When Pr5Ru19P12 in P-62m is calculated with DFT-r2SCAN, the energy above hull is 0.0 meV/atom, the states at Fermi level is 0.45 per eV per atom, the unenhanced Sommerfeld coefficient is 38.5 mJ/(mol K²) and the density is 9.05 g/cm³.